Cu2Ga2Te3Se [C2] | HSE06 + SOC | intrinsic S at T = 600 K (DOS scattering model): -956 μV/K | intrinsic S at T = 900 K (DOS scattering model): -617 μV/K
WMoSe3S [#187] | HSE06 + SOC | intrinsic S at T = 600 K (DOS scattering model): -171 μV/K | intrinsic S at T = 900 K (DOS scattering model): -208 μV/K